r2SCAN+SOC run on TiMgSc in P4/nmm finished: titanium orbital moment m_orb for S ∥ c = -0.011 Bohr magnetons
r2SCAN+U run on Lu3Ga3Mo2O12 in Ia-3d finished: net magnetic moment μ = 0.00 Bohr magnetons per atom
DFT (r2SCAN) run on NdCo12B6 in R-3m (remark: metallic, and in good metals electrons carry most of the heat) finished: Pugh's ductility index (B/G) = 1.75, longitudinal wave speed cL = 6.81 km/s, shear sound velocity = 3.88 km/s, Debye-averaged speed of sound = 4.31 km/s, Debye characteristic temperature = 598 K, minimum lattice thermal conductivity κ_min = 1.8 W m-1 K-1
DFT (r2SCAN) run on Mo2N in R-3m finished: color coordinate L* = 76, CIELAB red-green coordinate a* = 3, CIELAB b* = -3, chroma (C*ab) = 5
DFT (r2SCAN) run on MnSr6N5 in P63/mcm finished: Sr-site Vzz = 8.89 ×10²¹ V/m², asymmetry parameter of the electric field gradient at Sr = 0.20, magnitude of the Sr quadrupole coupling constant = 65.5 MHz, maximum strontium nuclear quadrupole resonance (NQR) frequency = 10.9 MHz, Mn-site Vzz = -1.21 ×10²¹ V/m², asymmetry parameter of the electric field gradient at Mn = 0.00
DFT (r2SCAN) run on AgYBaTe3 in Cmcm finished: Debye temperature from elastic constants = 182.4 K
DFT (r2SCAN) run on MgSiP2 (010) in Pna21, P termination above MgSi finished: specific surface energy = 0.83 J/m²
DFT (r2SCAN) run on ScMnRhPt in F-43m finished: real permittivity ε′ at 633 nm = -4.5, optical dielectric constant (imaginary part, 633 nm) = 13
DFT (r2SCAN) run on TiSrSi2O7 in C2 finished: computed aV (lowest direct gap) = -5.77 eV, bulk modulus −V(∂P/∂V) = 142 GPa
DFT (r2SCAN) run on CuCa2Ge3 in P6/mmm (remark: metallic, and in good metals electrons carry most of the heat) finished: Pugh's ductility index (B/G) = 1.40, longitudinal wave speed cL = 5.14 km/s, shear sound velocity = 3.11 km/s, Debye-averaged speed of sound = 3.44 km/s, Debye characteristic temperature = 368 K, minimum lattice thermal conductivity κ_min = 0.82 W m-1 K-1
r2SCAN+U run on NiBaF6 in R-3m finished: band-gap shift per unit pressure = -4.2 meV/GPa, computed ∂Eg/∂(ln V) = 0.24 eV, computed aV (lowest direct gap) = 0.24 eV, bulk modulus −V(∂P/∂V) = 58.4 GPa
r2SCAN+rVV10 with HSE06 band edges run on olivine-type Ca2SiSe4, interstitial Si finished: zero-phonon transition energy for electron capture by the q = +2 defect = 1.87 eV, reorganisation energy λ for electron capture by a centre of charge +2 = 0.37 eV, average phonon energy ⟨ħω⟩ for electron trapping at a defect of charge +2 = 23 meV, lower bound to the Huang-Rhys S factor for electron capture at a centre in charge state +2 = 15.9, classical electron capture barrier for charge state +2 = 1.51 eV, emission peak energy for radiative electron capture in charge state +2 = 1.50 eV
hybrid DFT (HSE06) run on CuS2BrO8 in C2/m finished: computed energy gap = 0.95 eV
r2SCAN+rVV10 run on Zr2FeNi9 in P4/mmm, neutral Fe vacancy, 48-atom cell finished: average DOS within approximately ±0.4 eV of the Fermi level = 0.460 states/eV per atom, spin polarisation near the Fermi level = -46.41 %, net spin magnetization integrated over the cell = 18.16 Bohr magnetons, highest spin magnetic moment among all atomic sites = 3.322 Bohr magnetons
r2SCAN+rVV10 run on RbSbH2Br8 in P-1 finished: E_above_hull = 35 meV/atom, E_coh = 2.34 eV per atom, D_calc = 3.72 g/cc, DFT+SOC formation energy = -0.654 eV per atom
HISS run on L12 Pd3Ti, (111)-plane biaxial strain: +1.5%, cell clamped out of plane (remark: without LO-TO splitting) finished: maximum zone-center phonon frequency (no LO-TO splitting) = 214 1/cm
DFT (r2SCAN) run on RuSbAs in Pmn21, (100) surface, ending in RuSbAs over RuSbAs, from the bulk band edges finished: surface IP = 4.48 eV
r2SCAN+rVV10 run on BiSe2 in P1 finished: average atomic basin volume of bismuth from Bader analysis = 25.4 Å3, average atomic basin volume of selenium from Bader analysis = 32.9 Å3
DFT (r2SCAN) run on CuPd3La2Sb4 in P-4m2 finished: ΔEf = -0.86 eV per atom
DFT (r2SCAN) run on Sn4HgSeTe4 in I4mm, at the lattice parameters of PbSn4SeTe4 (remark: doubtful: the cells may differ in a second way, such as a distortion that only some of them made, so their differences needn't come from the stated change) finished: lowest optical phonon frequency at Γ (imaginary shown as negative) = -79.17 1/cm
DFT (r2SCAN) run on LaBiCu2O2S2 in P4mm (remark: signs depend on the cell's orientation) finished: purely electronic Pockels coefficient r51 = -4.26 pm/V, purely electronic Pockels coefficient r13 = -3.70 pm/V, purely electronic Pockels coefficient r33 = 3.09 pm/V
DFT (PBEsol) run on L12 SnPt3, under +1.8% shear between [110] and [001] finished: average DOS within approximately ±0.2 eV of the Fermi level = 0.306 states/eV per atom, average electron speed at the Fermi level = 3.044 10⁵ m/s, energy difference ΔE with respect to the unstrained lattice = 1.142 meV/atom, shearing stress = 1.397 GPa
r2SCAN+rVV10 with HSE06 band edges run on rhombohedral InSe(0001)/PrAlO3(0001) heterojunction (remark: 4f levels left out) finished: band offset VBM(InSe) − VBM(PrAlO3) = 1.73 eV, band offset CBM(InSe) − CBM(PrAlO3) = -2.59 eV
DFT (r2SCAN) run on SnZn2GeAs4 in I-4 finished: optical dielectric constant = 13.7, lattice contribution to the permittivity ε_latt = 1.93, refraction index = 3.70, birefringence = 0.034, normal-incidence reflectance below the band gap = 0.330, optical polarizability = 36.9 Å³ per formula unit